SrYCuSe3 (Cmcm), holes
functional: r²SCAN + spin-orbit coupling
S at carrier concentration 1e+18 cm⁻³ and T = 900 K: 682 μV K⁻¹
S at carrier concentration 1e+19 cm⁻³ and T = 900 K: 487 μV K⁻¹
S at carrier concentration 1e+20 cm⁻³ and T = 900 K: 295 μV K⁻¹
S at carrier concentration 1e+21 cm⁻³ and T = 900 K: 131 μV K⁻¹

trigonal Cd2OS (P3m1)
functional: PBEsol+D3(BJ)
calculated energy gap: 0.0 eV

orthorhombic BaPt2B (Ima2)
functional: DFT (r2SCAN)
modulus of rigidity: 27.5 GPa
Young's modulus E: 75.1 GPa
Poisson ratio (ν): 0.37
ρ: 10.6 g/cc
B: 90.8 GPa
universal anisotropy index (5G_V/G_R + K_V/K_R − 6): 1.1

triclinic ReSb5O12(SO4)4 (P-1)
functional: r²SCAN+rVV10
atomic volume: 12 Å³ per atom

Hf0.7Si0.3O1.71N0.19/4H-SiC
functional: r²SCAN with hybrid band edges
remark: a learned potential made the glass; this method failed a lab check: barrier for electrons
conduction band offset E_c(Hf0.7Si0.3O1.71N0.19) − E_c(4H-SiC): 1.218 eV

orthorhombic Sc2PdS (Cmcm)
functional: DFT (r2SCAN)
R at λ = 450 nm: 38 %
R at λ = 550 nm: 36 %
R at λ = 633 nm: 49 %
R at λ = 650 nm: 48 %

monoclinic ZnSe2O5 (C2/c)
functional: DFT (r2SCAN)
conduction-band Fröhlich electron–phonon coupling constant: 3.77
polaronic binding energy of a conduction electron: 188 meV
polaron effective mass m*_p (electron): 3.8 m₀
hole polaron coupling constant (Froehlich alpha): 4.25
polaronic binding energy of a hole: 219 meV
polaron effective mass m_p* (holes): 5.7 m₀

tetragonal Ag2AlBS4 (I-4), -1.5% biaxial strain parallel to (001)
functional: DFT-PBEsol
ε(0): 9

tetragonal NiPd3S4 (P42/m)
functional: r²SCAN shifted to the HSE06 gap
calculated absorption onset relative to the band gap: 0.36 eV
optical absorption edge at 10 μm⁻¹ (direct transitions only): 1.77 eV
absorption coefficient at 589 nm from direct transitions: 30 per μm
maximum theoretical PV efficiency for a 0.5-micrometer-thick absorber (direct absorption only): 22.3 %

YCuZnGa2 (I-4m2)
functional: DFT (r2SCAN)
modulus of rigidity: 48.4 GPa
Young's modulus E: 124 GPa
Poisson ratio (ν): 0.28
ρ: 6.83 g/cc
B: 95.5 GPa
universal anisotropy index (5G_V/G_R + K_V/K_R − 6): 0.17

orthorhombic TcCo2B (Cmcm), double counting: fixed, bands: pbesol, kelvin: 600
functional: PBEsol+DMFT at 600 K with a fixed double counting
proportion of states on the magnetic ions at the poorer edge of the DMFT band gap, defined as 0 if the gap is absent or set by a broad band: 0.00 %

BiScO3 (Pcca)
functional: DFT (r2SCAN)
energy above the hull (EAH): 89 meV/atom
cohesive energy per atom: 5.45 eV/atom
ρ: 6.63 g/cc
formation energy with SOC: -2.393 eV/atom

C4H5ON2I (P-1)
functional: r²SCAN+rVV10
elastic constant C44: 4.6 GPa
elastic constant C55: 9.9 GPa
elastic constant C66: 8.5 GPa
elastic constant C14: -1.1 GPa
elastic constant C15: 6.6 GPa
elastic constant C16: -1.7 GPa

ScAsO4 (I41/a)
functional: G0W0+BSE
binding energy of the lowest zero-momentum exciton: 0.777 eV
n(589 nm) with excitonic effects: 1.989

SrRh4Si3 (P4/mmm)
functional: DFT (r2SCAN)
highest lattice vibrational frequency: 408 cm-1
DOS-weighted average phonon frequency ω_av: 225 cm-1
Debye temperature from the mean lattice vibrational frequency: 432 K
width of the largest phonon bandgap: 80 cm-1
ZPVE: 41.9 meV/atom
constant-volume specific heat (Cv, 298 K): 0.305 J/g·K

OsSi4As4 (P1), on the lattice of OsSi4P4
functional: PBE0+SOC
calculated min. direct gap: 3.067 eV